Computed values

According to r²SCAN+rVV10, SnTlRbTe₂ in #12 has a mean Bader basin volume (Rb) of 30.2 Å³, a mean Bader basin volume (Tl) of 33.8 Å³, a mean Bader basin volume (Sn) of 35.3 Å³ and a mean Bader basin volume (Te) of 46.6 Å³. According to r²SCAN, NbZr₃N₄ in #166 has a mean Bader basin volume (Zr) of 11.3 Å³, a mean Bader basin volume (Nb) of 11.7 Å³ and a mean Bader basin volume (N) of 12.0 Å³. At the r²SCAN level, Fe₄TiSc in #216 shows a mean Bader basin volume (Sc) of 10.6 Å³, a mean Bader basin volume (Ti) of 11.8 Å³ and a mean Bader basin volume (Fe) of 15.3 Å³. At the r²SCAN+rVV10 level, TlCdSb in #62 shows a mean Bader basin volume (Cd) of 22.4 Å³, a mean Bader basin volume (Tl) of 30.1 Å³ and a mean Bader basin volume (Sb) of 33.6 Å³.